We ran r2SCAN+rVV10 with HSE06 band edges on cubic BaSnO3(100)/tetragonal AgGaS2(101) and found that its valence band offset of BaSnO3 with respect to AgGaS2 is -1.54 eV and its conduction band offset of BaSnO3 with respect to AgGaS2 is -1.23 eV.
When ordered Cd0.375Zn0.625Br2 (space group P2/m) is calculated with r2SCAN+rVV10, the mean atomic volume is 26 Å3/atom.
When ZnAuMg2 (space group P2_1/m) is calculated with r2SCAN, the shear modulus is 32.3 GPa, the Young's modulus is 83.1 GPa, the Poisson ratio is 0.29, the density is 7.17 g/cm3, the bulk modulus is 60.5 GPa and the universal anisotropy index A^U is 0.88.
When Ga2InBSb4 (space group R3m) is calculated with PBEsol (remark: without LO-TO splitting), the highest-frequency Γ mode without LO–TO splitting is 536 cm⁻¹.
When wurtzite-stannite CdCu2SiS4 (temperature: 300) is calculated with r2SCAN, the κL along c at 300 K (r2SCAN-BTE) is 4.43 W/m·K.
When Al8MgNO13F3 (space group P-1) is calculated with r2SCAN+rVV10, the mean atomic volume is 9 Å3/atom.
When Al3RhMg3Si2 (space group P-62m) is calculated with r2SCAN, the real relative permittivity (n² − k²) at 633 nm is 5.3 and the ε″(633 nm) is 24.
When a body-centered cubic Nb(110)/rhombohedral Bi2GeTe4(0001) junction is calculated with r2SCAN+rVV10 (remark: this method failed a lab check: work of separation), the work of interfacial separation is 2.18 J/m2.
When Al3AuCo2 (space group P4/mmm) is calculated with r2SCAN, the ε2^inter(0.5 eV) is 22, the ε2^inter(0.75 eV) is 16, the ε2^inter(1 eV) is 16, the ε2^inter(1.25 eV) is 9.8, the ε2^inter(1.5 eV) is 9.3 and the ε2^inter(2 eV) is 11.
When ReLa6O12 (space group R-3) is calculated with r2SCAN, the formation energy per atom is -3.3 eV/atom.
When SnZnAsP (space group R3m) is calculated with HSE06, the theoretical electronic band gap is 0.6 eV.
We ran r2SCAN on La2Rh5Zn2Sn (space group P4/mbm) and found that its N(EF) with SOC is 0.44 per eV per atom.
We ran r2SCAN on Pd3Si (space group Pnma) (remark: without LO-TO splitting) and found that its highest-frequency Γ mode without LO–TO splitting is 390 cm⁻¹.
We ran r2SCAN on IrRh4La7 (space group Cm) and found that its plasma energy is 2.71 eV, its Fermi velocity vF (rms) is 3.67 ×10⁵ m/s, its ρλ is 26.3 ×10⁻¹⁶ Ω m², its ħω_p,min is 2.49 eV, its ħω_p (max) is 2.98 eV and its best-axis ρλ is 21.8 ×10⁻¹⁶ Ω m².
When Be2Tl3NaCl8 (space group P-3m1) is calculated with r2SCAN+rVV10 shifted to the HSE06 gap, the long-wavelength refractive index is 1.88, the ion-clamped dielectric constant is 3.53, the 589 nm refractive index is 1.92, the Δn(λ → ∞) is 0.044, the Δn at 589 nm is 0.047 and the Abbe number is 29.
When holes in AlSiP (space group R3m) is calculated with HSE06+SOC, the maximum PF/τ at 300 K is 8.1 ×10¹⁰ W/(m K² s), the maximum PF/τ at 600 K is 20 ×10¹⁰ W/(m K² s) and the maximum PF/τ at 900 K is 34 ×10¹⁰ W/(m K² s).
When orthorhombic lanthanum dititanate (space group Cmc2_1) is calculated with r2SCAN, the conduction-band effective mass is 2.00 m_e.
When aluminium vanadate (space group Pnc2) is calculated with r2SCAN, the mean Al Bader volume is 3.3 Å³, the mean V Bader volume is 6.2 Å³ and the mean O Bader volume is 11.4 Å³.
When amorphous ZrO2 covered by MnW is calculated with r2SCAN (remark: a learned potential made the glass), the workfunction of the detached gate metal is 4.292 eV and the work per unit area to separate the interface without relaxation is 3.176 J/m2.
We ran r2SCAN on ordered Mg0.5Zn0.5S (space group P-4m2) (evaluated at temperature T = 300 K) and found that its median mean free path of heat carriers is 98 nm, its median group speed of heat-conducting phonon modes is 2.9 km/s and its median phonon scattering time for heat-carrying modes is 30 ps.
When the (110) surface of NbO-type molybdenum mononitride (top layer half a plane of Mo2N2, then MoN) is calculated with r2SCAN, the surface energy per unit area is 1.9 J/m2.
When W3Ta13 (space group Amm2) is calculated with r2SCAN, the ρλ along the worst axis is 6.02 ×10⁻¹⁶ Ω m².
When In2AuTe4 (space group P3m1) is calculated with r2SCAN+rVV10, the mean ε2 over 800–2500 nm (interband only, no Drude term) is 11.
When Al4Au3IrY2 (space group P-4m2) is calculated with r2SCAN, the plasma energy is 4.34 eV, the Fermi velocity vF (rms) is 5.17 ×10⁵ m/s, the ρλ is 14.3 ×10⁻¹⁶ Ω m², the ħω_p,min is 3.01 eV, the ħω_p (max) is 4.87 eV and the best-axis ρλ is 11.2 ×10⁻¹⁶ Ω m².